Al2 Ga1 [Pnma]
functional: DFT (r2SCAN)
ρλ along the worst axis: 6.51 ×10⁻¹⁶ Ω m²

Ga1 S1 Y3 [Cmcm]
functional: r2SCAN+rVV10
N(EF): 0.57 per eV per atom

Al1 Hf1 Ru1 [Cmcm]
functional: DFT (r2SCAN)
volume-specific absorption cross-section σ_abs/V of a small sphere in H₂O (400–700 nm): 14 μm²/μm³
volume-specific absorption cross-section σ_abs/V of a small sphere in H₂O (700–1350 nm): 6.5 μm²/μm³

Ru2 Zr13 [P-1]
functional: DFT (r2SCAN)
Zr 4d PDOS at EF (states/eV/Zr atom): 0.96
Ru 4d PDOS at EF (states/eV/Ru atom): 0.40

Bi4GeS7 [Cm], (010) surface, ending in Bi4GeS7 over Bi4GeS7
functional: r2SCAN+rVV10
average surface stress (fxx + fyy)/2 (positive in tension): 0.0 N/m

Al2 Ni3 Pt3 [Pmmm]
functional: DFT (r2SCAN)
ε1 at 633 nm: -4.7
ε″(633 nm): 31

As1 Ba4 I2 Se1 [P2/m]
functional: r2SCAN+rVV10
E_f: -1.9 eV per atom

ZnGa2Te4(100)/AlAs(110) junction
functional: r2SCAN+rVV10
separation work: 0.398 J/m²
minimum atom–atom distance between film and substrate: 2.56 Å
interface dipole potential step ΔV: 0.359 eV